r2SCAN+rVV10 run on hexagonal NbWSe4 (P-6m2) finished: magnetic moment = 0.00 μB per atom
r2SCAN+U run on rhombohedral KCeMnWO6 (R3m) finished: energy above hull = 71 meV/atom, density = 6.45 g/cm³